{"compound": "orthorhombic CrMnN4Sr2", "space_group": "No. 59", "method": "r2SCAN + SOC", "MAE density [MJ/m³]": 0.13, "magnetic anisotropy energy (MAE) [meV per magnetic atom]": 0.099}